DFT results

ScTi$_{3}$Zn$_{4}$ (space group P4/mmm, tetragonal) by r2SCAN => energy above hull 37 meV/atom, cohesive energy 3.26 eV/atom, states at Fermi level 0.33 per eV per atom, unenhanced Sommerfeld coefficient 6.16 mJ/(mol K²), density 5.77 g/cm³